Crystal, Space group, Functional, Result
Hg3Se2Cl2, I213, r²SCAN, unit-cell volume (Z = 4) 774.5 Å³
Hf8C3N2, No. 12, r²SCAN, unit-cell volume (26 atoms) 385.3 Å³
Na2CeCo3F12, R-3m, r2SCAN+U, "unit-cell volume (hexagonal axes, 54 atoms) 857.5 Å³; volume per atom 15.88 Å³"
Ba6NiZnSn, No. 71, r²SCAN, unit-cell volume 1504 Å³; number of atoms in the cell 36